At the MGGAC level, K2IrCl2Br4 (110) in C2/m, #12 (11.5-Å-thick slab) shows a calculated band gap of 0.37 eV.
At the r²SCAN+rVV10 level, C4H6N4O4 in P-1, #2 shows a formation energy of -0.40 eV/atom.
At the DFT (r2SCAN) level, Cu2CdGeSeS3 in Cm, #8 shows a static dielectric constant κ of 11.6.
At the TASK level, Al2In2PAsSb2 in Fmm2, #42 shows a calculated minimum vertical band gap of 1.225 eV.
At the DFT (r2SCAN) level, Ti–Ta–O glass (29.1 at.% Ti, 3.6 at.% Ta and 67.3 at.% O) (remark: a learned potential made the glass) shows a static k value of 29.421.
According to DFT (r2SCAN), NiRu4P3 in P63mc, #186 has a volume-normalised absorption cross-section of a small spherical particle in water over 400–700 nm of 14 μm²/μm³ and a volume-normalised absorption cross-section of a small spherical particle in water over 700–1350 nm of 6.0 μm²/μm³.
At the r²SCAN + SOC level, Ba3In2Se6 in C2/c, #15 shows a r2SCAN+SOC band gap of 2.31 eV.
According to HSE06 + SOC, hole transport in Cd2SeS in I-42d, #122 has an absolute Seebeck coefficient S(T = 300 K) at doping level N = 1e+18 cm⁻³ of 517 μV/K, an absolute Seebeck coefficient S(T = 300 K) at doping level N = 1e+19 cm⁻³ of 323 μV/K, an absolute Seebeck coefficient S(T = 300 K) at doping level N = 1e+20 cm⁻³ of 152 μV/K and an absolute Seebeck coefficient S(T = 300 K) at doping level N = 1e+21 cm⁻³ of 58 μV/K.
According to r²SCAN+rVV10 with HSE06 band edges, cubic YZn(110)/cubic SrF2(111) (remark: this method failed a lab check: a barrier's change between two metals on one substrate) has an electron injection barrier of 2.20 eV and a hole injection barrier of 6.87 eV.
At the DFT (r2SCAN) level, PbAl2Ti2O8 in P-3, #147 shows a ΔE_hull of 86 meV/atom, a cohesive energy per atom of 6.17 eV/atom, a calculated density of 4.02 g/cm^3 and a ΔEf with SOC of -2.908 eV/atom.
According to DFT (r2SCAN), ZrF4 in C2/c has a static dielectric constant κ of 12.6.
At the r²SCAN with HSE06 band edges level, Ba on SiGe(110) shows an electron injection barrier of 0.644 eV and a hole injection barrier of 0.390 eV.
At the MVS level, VMn2GaO6 in R3, #146 shows a net magnetic moment μ of 1.00 μB/atom.
At the DFT (r2SCAN) level, NaBa3OsO6 in R-3c, #167 shows a dNN(Os–O) of 1.99 Å, a dNN(Na–O) of 2.42 Å and a dNN(Ba–O) of 2.70 Å.
At the r²SCAN+rVV10 level, trigonal Nd2O2S(01-11) covered by Td-WTe2(001) shows a shortest interatomic distance across the interface of 3.09 Å and an interface dipole Δ of 0.01 eV.
According to DFT (r2SCAN), PtO2 in Pa-3 (remark: has imaginary modes) has a frequency of the most unstable phonon mode of -97 cm-1.
According to optPBE-vdW, the (10-11) surface of D019 Fe3Ge in P63/mmc (6.0 Å film) (remark: doubtful: it includes the strain energy of another functional's geometry) has a surface energy γ of 2.05 J m⁻².
According to MACE-MPA-0 (machine-learned potential), MoNi5 in Cmmm (remark: without LO-TO splitting) has a highest Γ-point phonon frequency of 232 cm-1.
At the r²SCAN+U level, NdCrO4 in I41/amd shows an average net Bader charge per Nd atom of 2.30 e, an average net Bader charge per Cr atom of 2.12 e and an average net Bader charge per O atom of -1.11 e.
At the DFT (r2SCAN) level, AgAu5Sn6 in C2/m, #12 shows a width of the hyperbolic frequency range of 0.00 eV and a mean ε2 over 800–2500 nm (interband only, no Drude term) of 52.
According to DFT (r2SCAN), the (10-11) surface of CdMo6S8 in R-3 (ending in half a plane of Cd over S) has a work function Φ of 5.14 eV.
At the r²SCAN+U+rVV10 level, MnGa2Cl4 in Pbam shows a separation of the two highest valence bands in the VBM spin channel of 0.08 eV.
According to DFT (r2SCAN), ScFe2Al4 in I4/mmm, #139 has a resistivity–mean free path product along the worst axis of 33.1 ×10⁻¹⁶ Ω m² and a charge-current spin polarization Pj of -5 %.
At the DFT (r2SCAN) level, RhSn11O24 in Pmmm, #47 shows a max. atomic moment of 0.54 Bohr magnetons, a saturation magnetization of 0.00 T and a FM stabilisation energy against the most favourable competing order of -2 meV per magnetic atom.